DFT results

[r²SCAN] trigonal Zr3CNS (space group P-3m1): mean net atomic charge of Zr from Bader analysis = 1.85 e, mean net atomic charge of C from Bader analysis = -2.12 e, mean net atomic charge of N from Bader analysis = -1.99 e, mean net atomic charge of S from Bader analysis = -1.44 e
[r²SCAN] tetragonal Ag3Al4 (space group I4mm): mean net atomic charge of Ag from Bader analysis = -0.56 e, mean net atomic charge of Al from Bader analysis = 0.42 e
[r²SCAN] monoclinic Sc5PSe5 (space group C2/m): mean net atomic charge of Sc from Bader analysis = 1.71 e, mean net atomic charge of P from Bader analysis = -1.91 e, mean net atomic charge of Se from Bader analysis = -1.33 e
[r²SCAN] Hf2Ga3 (space group P4/m): mean net atomic charge of Hf from Bader analysis = 1.11 e, mean net atomic charge of Ga from Bader analysis = -0.74 e
[r2SCAN+rVV10] AgCuZnGeTe4 (space group I-4): mean net atomic charge of Ag from Bader analysis = 0.09 e, mean net atomic charge of Cu from Bader analysis = 0.21 e, mean net atomic charge of Zn from Bader analysis = 0.58 e, mean net atomic charge of Ge from Bader analysis = 0.45 e, mean net atomic charge of Te from Bader analysis = -0.33 e
[r²SCAN] monoclinic Ga4GeS7 (space group Pc): mean net atomic charge of Ga from Bader analysis = 1.31 e, mean net atomic charge of Ge from Bader analysis = 0.91 e, mean net atomic charge of S from Bader analysis = -0.88 e
[r²SCAN] tetragonal LaNiRhGaP (space group P4/nmm): mean net atomic charge of La from Bader analysis = 1.54 e, mean net atomic charge of Ni from Bader analysis = -0.59 e, mean net atomic charge of Rh from Bader analysis = -0.27 e, mean net atomic charge of Ga from Bader analysis = -0.11 e, mean net atomic charge of P from Bader analysis = -0.57 e
[r²SCAN] RhSnSb (space group P21/c): mean net atomic charge of Rh from Bader analysis = -0.66 e, mean net atomic charge of Sn from Bader analysis = 0.52 e, mean net atomic charge of Sb from Bader analysis = 0.14 e
[r2SCAN+rVV10] monoclinic Rb2Ag2PdCl6 (space group C2/m): mean net atomic charge of Rb from Bader analysis = 0.87 e, mean net atomic charge of Ag from Bader analysis = 0.55 e, mean net atomic charge of Pd from Bader analysis = 0.62 e, mean net atomic charge of Cl from Bader analysis = -0.57 e
[r2SCAN+rVV10] Cs2RbTl3I6 (space group C2/m): mean net atomic charge of Cs from Bader analysis = 0.80 e, mean net atomic charge of Rb from Bader analysis = 0.82 e, mean net atomic charge of Tl from Bader analysis = 0.61 e, mean net atomic charge of I from Bader analysis = -0.71 e
[r2SCAN+U] orthorhombic Ti2O3F (space group Pmn2_1): mean net atomic charge of Ti from Bader analysis = 2.27 e, mean net atomic charge of O from Bader analysis = -1.25 e, mean net atomic charge of F from Bader analysis = -0.80 e
[r²SCAN] monoclinic Sc2Zr (space group C2/c): mean net atomic charge of Sc from Bader analysis = 0.97 e, mean net atomic charge of Zr from Bader analysis = -1.93 e
[r²SCAN] Y5Pt6 (space group Cmmm): mean net atomic charge of Y from Bader analysis = 1.79 e, mean net atomic charge of Pt from Bader analysis = -1.49 e
[r²SCAN] tetragonal Ta2CuAu (space group P4mm): mean net atomic charge of Ta from Bader analysis = 0.48 e, mean net atomic charge of Cu from Bader analysis = -0.25 e, mean net atomic charge of Au from Bader analysis = -0.71 e
[r2SCAN+U] orthorhombic CaV2O4 (space group Fddd): mean net atomic charge of Ca from Bader analysis = 1.57 e, mean net atomic charge of V from Bader analysis = 1.92 e, mean net atomic charge of O from Bader analysis = -1.35 e
[r²SCAN] cubic NiIn2 (space group Fm-3m): mean net atomic charge of Ni from Bader analysis = -0.60 e, mean net atomic charge of In from Bader analysis = 0.30 e
[r²SCAN] Li2WO4 (space group R-3): mean net atomic charge of Li from Bader analysis = 0.90 e, mean net atomic charge of W from Bader analysis = 2.96 e, mean net atomic charge of O from Bader analysis = -1.19 e
[r²SCAN] hexagonal ZrBeGe (space group P6_3/mmc): mean net atomic charge of Zr from Bader analysis = 1.47 e, mean net atomic charge of Be from Bader analysis = 1.19 e, mean net atomic charge of Ge from Bader analysis = -2.67 e
[r²SCAN] Eu2P3O10 (space group Cm): mean net atomic charge of Eu from Bader analysis = 2.02 e, mean net atomic charge of P from Bader analysis = 3.87 e, mean net atomic charge of O from Bader analysis = -1.56 e
[r2SCAN+rVV10] monoclinic Tl5ScS4 (space group C2/m): mean net atomic charge of Tl from Bader analysis = 0.51 e, mean net atomic charge of Sc from Bader analysis = 1.88 e, mean net atomic charge of S from Bader analysis = -1.11 e
[r2SCAN+rVV10] Rb3YSc2Te6 (space group C2/m): mean net atomic charge of Rb from Bader analysis = 0.77 e, mean net atomic charge of Y from Bader analysis = 1.87 e, mean net atomic charge of Sc from Bader analysis = 1.73 e, mean net atomic charge of Te from Bader analysis = -1.27 e
[r²SCAN] Cr2Ni3B6 (space group Amm2): mean net atomic charge of Cr from Bader analysis = 0.99 e, mean net atomic charge of Ni from Bader analysis = 0.25 e, mean net atomic charge of B from Bader analysis = -0.46 e
[r²SCAN] tetragonal LaRh2GaP (space group P4/nmm): mean net atomic charge of La from Bader analysis = 1.58 e, mean net atomic charge of Rh from Bader analysis = -0.64 e, mean net atomic charge of Ga from Bader analysis = 0.16 e, mean net atomic charge of P from Bader analysis = -0.46 e
[r²SCAN] CaAu2Zn5 (space group Immm): mean net atomic charge of Ca from Bader analysis = 1.43 e, mean net atomic charge of Au from Bader analysis = -1.11 e, mean net atomic charge of Zn from Bader analysis = 0.16 e